Simulation summary

When C10H14N2O2S in P-1 is calculated with r2SCAN+rVV10, the theoretical direct gap Eg^dir is 3.88 eV.

When the K2MgH3F (001) surface in Immm (13.3 Å thin film) is calculated with r2SCAN, the surface energy σ is 0.15 J/m2.

We ran r2SCAN+rVV10 on TiRu(100)/ZnSb2O6(100) (remark: this method failed a lab check: work of separation) and found that its work of separation per unit area is 4.35 J/m2.

We ran PET-OMAD-S (machine-learned potential) on RbIrS2 in R-3m (remark: without LO-TO splitting) and found that its ω_max(Γ) is 342 cm^-1.